First-principles data

[DFT-PBEsol] RbBaAs (P4/nmm): cell volume (Z = 2) = 253.5 Å³